rhombohedral Fe$_{6}$CoGe (R$\bar{3}$m, No. 166) / r2SCAN / magnetic moment per formula unit: 17.65 μB
orthorhombic BaBiO$_{2}$Cl (Cmcm, No. 63) / r2SCAN+rVV10 / magnetic moment: 0.00 μB/formula unit
LaMg2Ag (Fm-3m) / r2SCAN / net moment per formula unit: 0.00 μB
tetragonal TiTaFe$_{4}$Ge$_{2}$ (P4/mmm, No. 123) / r2SCAN / magnetic moment per formula unit: 0.00 μB
orthorhombic AgPbO$_{2}$Cl (Cmcm, No. 63) / HSE06 / magnetic moment per formula unit: 0.00 μB
rhombohedral Fe$_{2}$CoNi (R3m, No. 160) / HSE06 (remark: another spin order may be lower) / net moment per formula unit: 8.62 μB
Mg5Rh3Sb (Fmm2) / r2SCAN / total spin moment: 0.00 μB per formula unit
trigonal Ni$_{2}$Tl$_{2}$Ga (P$\bar{3}$m1, No. 164) / r2SCAN / net magnetic moment: 0.00 μB per formula unit
Heusler Cu$_{2}$MnIn / revPBE / total spin moment per formula unit: 3.68 μB
hexagonal ZrIr$_{3}$B$_{4}$ (P6$_{3}$/m, No. 176) / PBEsol / total magnetic moment: 0.00 μB/formula unit
ZrV2H5 (I41/amd) / r2SCAN / total spin moment: 0.39 μB/formula unit
Sr2Sb2O7 (Imma) / HSEsol / net moment per formula unit: 0.00 μB
cubic CrFe$_{4}$Rh (F$\bar{4}$3m, No. 216) / PBEsol (remark: doubtful) / net magnetic moment: 5.44 μB per formula unit
tetragonal FeRhCo$_{2}$ (P4/mmm, No. 123) / WC (remark: another spin order may be lower) / net magnetic moment: 6.50 μB/formula unit
monoclinic Sr$_{3}$V$_{2}$O$_{6}$ (C2/m, No. 12) / r2SCAN (remark: another spin order may be lower) / net magnetic moment: 3.99 μB per formula unit
VF4 (P21/c) / r2SCAN+U+rVV10 / magnetic moment: 0.00 μB/formula unit
orthorhombic WIrCo$_{2}$ (Cmcm, No. 63) / r2SCAN-L (remark: other calculations of this phase find no net moment) / total spin moment: 1.06 μB/formula unit
L12 Fe$_{3}$Pt / LDA / total magnetic moment: 6.11 μB/formula unit
MnSn2 (I4/mcm) / vdW-DF3-opt2 (remark: in its own antiferromagnetic order) / total spin moment: 0.00 μB/formula unit
AgCu2TaTe2S2 (P222) / r2SCAN / net magnetic moment: 0.00 μB per formula unit
HfFe6Ge6 (Immm) / r2SCAN / total spin moment: 0.00 μB per formula unit
CoAg (P3m1) / r2SCAN (remark: another spin order may be lower) / magnetic moment: 1.86 μB per formula unit
orthorhombic HfNi$_{3}$Au$_{2}$ (Cmc2$_{1}$, No. 36) / r2SCAN / net moment: 0.00 μB/formula unit
cubic Ba$_{2}$ThTiO$_{6}$ (Fm$\bar{3}$m, No. 225) / HSE06 / total spin moment: 0.00 μB per formula unit
rhombohedral GeMo$_{2}$N$_{4}$ (R3m, No. 160) / r2SCAN / magnetic moment: 0.00 μB/formula unit
monoclinic SrTeO$_{3}$ (P2$_{1}$/m, No. 11) / r2SCAN+rVV10 / magnetic moment: 0.00 μB per formula unit
trigonal Y$_{3}$C (P$\bar{3}$m1, No. 164) / rev-vdW-DF2 / net moment per formula unit: 0.00 μB
Heusler Au$_{2}$ZrIn / r2SCAN / net magnetic moment: 0.00 μB/formula unit
cubic Y$_{2}$Rh$_{2}$O$_{7}$ (Fd$\bar{3}$m, No. 227) / revTPSS (remark: the magnetic order is undecided) / magnetic moment per formula unit: 1.99 μB
rhombohedral SbAsTeSe$_{2}$ (R3m, No. 160) / rev-vdW-DF2 / magnetic moment: 0.00 μB/formula unit
monoclinic Cs$_{2}$LiMnCl$_{6}$ (C2/m, No. 12) / r2SCAN+U+rVV10 / magnetic moment: 4.0 μB per formula unit
orthorhombic PaCu$_{3}$ (Pmmn, No. 59) / r2SCAN / net magnetic moment: 0.00 μB per formula unit